Calculated properties

Calculations on AcH(CN2) (space group P21/m) with r2SCAN yield an E_above_hull of 0.0 meV atom⁻¹, a crystal binding energy relative to isolated atoms of 5.50 eV/atom, a density of 6.16 g/cm^3 and a formation enthalpy with spin-orbit coupling of -0.888 eV/atom.